DFT results

PtSi3Zr (P2/m, No. 10) was studied in r2SCAN, where its electric field gradient V_zz at Zr equals 1.93 ×10²¹ V/m², its η_Q(Zr) equals 0.67, its Zr NQCC (absolute value) equals 8.19 MHz and its highest Zr NQR frequency equals 2.29 MHz.
Manganese incorporated on the vanadium sublattice (Mn(V)) in AlO6Sc2V (R3, No. 146) (substitution level 1/4) was studied in r2SCAN+rVV10, where its total spin magnetic moment of the cell equals 10 Bohr magnetons and its largest atomic spin magnetic moment equals 4.002 Bohr magnetons.
AuGaO2 (P6_3/mmc, No. 194) was studied in r2SCAN, where its mean vibrational wavenumber of the Au sublattice equals 105 cm^-1, its mean vibrational wavenumber of the Ga sublattice equals 232 cm^-1 and its mean vibrational wavenumber of the O sublattice equals 475 cm^-1.
The (001) face of PuTe2 (plutonium ditelluride) (P4/nmm, No. 129) (t_film = 8.7 Å) was studied in PBEsol, where its near-Fermi-level density of states (DOS, window half-width ≈ 0.2 eV) equals 2.182 states/eV per atom, its spin polarisation of the electronic states near the Fermi level equals 93.56 % and its largest atomic spin magnetic moment equals 5.070 Bohr magnetons.
HgSn2Sr4 (R-3m, No. 166) was studied in r2SCAN, where its bulk/shear modulus ratio equals 1.40, its longitudinal sound velocity v_L equals 3.38 km s⁻¹, its shear sound velocity equals 2.04 km s⁻¹, its average sound speed v_avg equals 2.26 km s⁻¹, its T_D equals 202 K and its amorphous limit of the lattice thermal conductivity equals 0.37 W m-1 K-1.
Within r2SCAN, Eu2Ge (Pnma) is found to have a ratio of absorption cross-section to particle volume for a small sphere suspended in water at wavelengths of 400 to 700 nm of 14 μm²/μm³ and a ratio of absorption cross-section to particle volume for a small sphere suspended in water at wavelengths of 700 to 1350 nm of 5.2 μm²/μm³.
Within HSE06, antimony incorporated on the indium sublattice (SbIn) in bixbyite indium sesquioxide (Ia-3, No. 206) (Wyckoff position 8a (0, 0, 0)) (remark: further charges may be stable) is found to have an ε(2+/+) − E_v of 2.50 eV, an E_c − ε(2+/+) of 0.10 eV, an ε(+/0) − E_v of 2.57 eV and an E_c − ε(+/0) of 0.03 eV.
BaZn2Ga2 (I4/mmm) was studied in r2SCAN, where its electric field gradient V_zz at Ba equals 3.27 ×10²¹ V/m², its η_Q(Ba) equals 0.00, its Ba NQCC (absolute value) equals 18.6 MHz, its highest Ba NQR frequency equals 9.32 MHz, its electric field gradient V_zz at Ga equals -5.66 ×10²¹ V/m² and its η_Q(Ga) equals 0.00.
PtSe (P4_2/mmc, No. 131) was studied in r2SCAN+D4 (remark: with spin-orbit coupling), where its energy above the convex hull of competing phases equals 43 meV per atom.
a Li3P(10-11)/Sr4P2O(110) junction was studied in r2SCAN+rVV10 with HSE06 band edges, where its ΔE_v (film relative to the substrate) equals 0.07 eV and its ΔE_c (film relative to the substrate) equals -0.55 eV.
Within r2SCAN+D4, the (11-2) surface of C12TeF10 (P21) is found to have a specific surface energy of 0.10 J/m^2.
Within r2SCAN + SOC, RuSbS (P21/c) (remark: The undoped crystal's own electrons and holes change the coefficient by 10 μV/K or more up to 10¹⁹ per cm³ at 900 K, and the second set's often at heavier doping and lower temperature too. Those values hang on the gap, and on giving electrons and holes the same relaxation time. r2SCAN usually makes a gap too narrow. HSE06 gives these bands a gap of 1.49 eV) is found to have an intrinsic conductivity per unit relaxation time (σ/τ) at T = 600 K of 0.00043 ×10¹⁸ per Ω m s and an intrinsic conductivity per unit relaxation time (σ/τ) at T = 900 K of 0.025 ×10¹⁸ per Ω m s.
Within r2SCAN, AlLaLi (Imma, No. 74) is found to have a ΔE_f of -0.26 eV/atom.
Within r2SCAN+rVV10, the HfH2(112)/SiO2(001) (P4_12_12) interface is found to have a minimum interfacial distance of 1.96 Å and an interface dipole Δ of -4.57 eV.
Within r2SCAN+U, W2O5 (tungsten(V) oxide) (C2/c, No. 15) is found to have a largest atom-resolved magnetic moment of 0.38 Bohr magnetons, a μ_0M_s of 0.00 T and an energy gain of the FM state over the most stable alternative spin configuration of -4 meV per magnetic atom.
Within r2SCAN, ordered W0.8Mo0.2(121) (I4/m, No. 87) is found to have a work function φ of 4.81 eV.
Within r2SCAN+U, CeO4Pu (R-3m, No. 166) is found to have a V/N of 13.3 Å3/atom.
Cd2SSe2Zn(310) (Cmc2_1, No. 36) (CdSe termination above CdZnSeS) was studied in r2SCAN+rVV10, where its specific surface energy equals 0.49 J/m^2.
Within r2SCAN, Ca2IN (P6_3/mmc, No. 194) is found to have a mean vibrational wavenumber of the Ca sublattice of 191 cm^-1, a mean vibrational wavenumber of the N sublattice of 331 cm^-1 and a mean vibrational wavenumber of the I sublattice of 90 cm^-1.
Ce2Sc2Si2C (I4/mmm) was studied in r2SCAN, where its mean Bader basin volume V_Bader of Ce equals 23.7 Å^3, its mean Bader basin volume V_Bader of Sc equals 10.8 Å^3, its mean Bader basin volume V_Bader of Si equals 35.0 Å^3 and its mean Bader basin volume V_Bader of C equals 16.0 Å^3.
IrZnGa4 (I4/mcm) was studied in r2SCAN, where its K_0 equals 107 GPa.
Ba2CaAl2As4 (C2/m) was studied in r2SCAN+rVV10, where its C44 equals 22.1 GPa, its C55 equals 26.8 GPa, its C66 equals 31.8 GPa, its C15 equals 1.0 GPa, its C25 equals -0.3 GPa and its C35 equals 6.9 GPa.
Br6HgScTl (P312, No. 149) was studied in HSE06, where its calculated electronic band gap equals 2.68 eV.
Sr2CrSbO6 (P21/c) was studied in r2SCAN+U, where its V/N equals 12.2 Å3/atom.